formula, symmetry, method, "figure of merit zT at 600 K and optimal electron doping, with κ_l scaled from its 300 K value"
Sc4SeS5, C2/m, "derived from AMSET without the carriers' screening of phonons (r²SCAN's bands fitted to HSE06's, with spin-orbit coupling), and from the phonons' Boltzmann equation (r²SCAN)", 0.114
BeGeAsP, Cc, "derived from AMSET without the carriers' screening of phonons (r²SCAN's bands fitted to HSE06's, with spin-orbit coupling), and from the phonons' Boltzmann equation (r²SCAN)", 0.084